DFT results

orthorhombic Sc3Hf2ZrRu3Ir3 (space group #44)
functional: r²SCAN
mean bond length at the Hf site for 8-fold coordination: 2.792 angstrom